Simulation summary

With r2SCAN+rVV10, we obtain for P3121 IrGe4(0001) on Fd-3m ZnRh2O4(111) a shortest distance across of 1.91 Å.